DFT results

Fe7Co [Im-3m] | PBE | total magnetic moment per formula unit: 18.28 μB
NpRhSn [P6̄2m, #189] | PBE | net magnetic moment: 0.00 μB/formula unit
Pb₂YOF₅ [Imm2, #44] | PBEsol | net magnetic moment per formula unit: 0.00 μB
CaZnFe₄O₈ [R3m, #160] | PBEsol | total spin moment: 7.96 μB/formula unit